| Formula | Symmetry | System | Method | Remark | E_f [eV per atom] | lab value |
|---|---|---|---|---|---|---|
| Li3Cu2O4 | C2/m | - | r2SCAN meta-GGA | - | -1.43 | - |
| K2RbAsF6 | Fm-3m | - | DFT (PBEsol) | - | -2.46 | - |
| Ca3AlO | Pm-3m | - | HSE06 hybrid DFT | - | -1.28 | - |
| CdGeAs2 | Amm2 | - | HSE06 hybrid DFT | doubtful: it includes the strain energy of another functional's geometry | -0.04 | CdGeAs2 (I-42d): formation enthalpy -64.8 kJ/mol |
| zinc-blende HgO | - | - | r²SCAN+rVV10 | - | -0.25 | HgO (Pnma): formation enthalpy -90.8 kJ/mol, or -0.471 eV/atom (298 K) |
| InAlTe2 | I4/mcm | started as I4/mcm | PET-MAD-S 1.6 (machine-learned potential) | - | -0.48 | - |
| Bi2Te3 | P-31c | - | optB86b-vdW | - | -0.20 | Bi2Te3 (hexagonal, R-3m): formation enthalpy -78.7 kJ/mol (298 K) |
| Cd3Hg2Au4 | I4/mmm | - | r2SCAN meta-GGA | - | -0.10 | - |